DFT results

According to MACE-MPA-0 (machine-learned potential), CrNiPd6 intermetallic (P4/mmm, tetragonal) (remark: not the ground state) has a conventional cell volume (8 atoms) of 117.8 Å³. At the AM05 level, the silver cadmium aluminum telluride AgCd2AlTe4 (I-42m, tetragonal) shows a conventional cell volume (16 atoms) of 514.8 Å³. At the HSE06+D3(BJ) level, HfSe2 (R-3m) shows a conventional cell volume (hexagonal axes, 9 atoms) of 219.2 Å³. At the DFT-PBEsol level, Ge3Si5 (R3m) shows a conventional cell volume (hexagonal axes) of 503.4 Å³, a number of formula units Z of 3 and a volume per atom of 20.97 Å³. According to DFT-r2SCAN, Fe4Ni3 intermetallic (P-1, triclinic) has a conventional cell volume (Z = 2) of 158.2 Å³ and a volume per atom of 11.30 Å³. At the DFT-PBEsol level, TlIn3P4 (P3m1) shows a conventional cell volume of 206.2 Å³ and a number of atoms in the cell of 8. According to r2SCAN+U, Cu2O3 (R-3c) has a conventional cell volume (hexagonal axes) of 282.6 Å³ and a number of formula units Z of 6. According to DFT-PBEsol, ScTiCo2 intermetallic (Fm-3m, cubic) has a conventional cell volume (16 atoms) of 216.5 Å³. At the DFT-HSE06 level, BiZn2Sb3O12 (Cmm2, orthorhombic) shows a conventional cell volume of 418.3 Å³ and a number of formula units Z of 2. At the DFT-r2SCAN level, alpha-Sm (R-3m, rhombohedral) shows a conventional cell volume (hexagonal axes) of 310.1 Å³ and a number of atoms in the cell of 9. At the r2SCAN+SOC level, TaNb2W3 intermetallic (Amm2, orthorhombic) shows a conventional cell volume (Z = 2) of 201.6 Å³. At the DFT-PBEsol level, Ti2TaSn intermetallic (Ama2, orthorhombic) shows a conventional cell volume (Z = 4) of 282.2 Å³. According to r2SCAN+rVV10, the mercury cadmium ruthenium telluride Hg7Cd24RuTe32 (P-43m, cubic) has a conventional cell volume of 2206 Å³, a number of atoms in the cell of 64 and a volume per atom of 34.47 Å³. According to RPBE, cubic KNbO3 has a conventional cell volume (5 atoms) of 66.85 Å³ and a volume per atom of 13.37 Å³. At the DFT-r2SCAN level, Sn8SSe3Te4 (R-3m) shows a conventional cell volume (hexagonal axes) of 1398 Å³ and a number of formula units Z of 3. At the DFT-r2SCAN level, BaH2Te2O8 (P21/c, monoclinic) shows a conventional cell volume of 680.2 Å³ and a number of formula units Z of 4.